Simulation summary

LiCuZnIn$_2$Te$_5$ (P1, no. 1) was studied in r2SCAN+rVV10, where its O$_2$ mass uptake (step 1) equals 3.2 %.